Computed values

Mg3Cu5 (Cmmm) by r2SCAN meta-GGA → energy above hull 116 meV/atom, cohesive energy 3.08 eV/atom, states at Fermi level 0.30 per eV per atom, unenhanced Sommerfeld coefficient 5.68 mJ/(mol K²), density 5.78 g/cm³
Cu3IrSc4 (P4/mmm, no. 123) by r2SCAN meta-GGA → energy above hull 10 meV/atom, cohesive energy 4.87 eV/atom, states at Fermi level 0.62 per eV per atom, unenhanced Sommerfeld coefficient 11.60 mJ/(mol K²), density 6.93 g/cm³, formation energy with spin-orbit coupling -0.498 eV/atom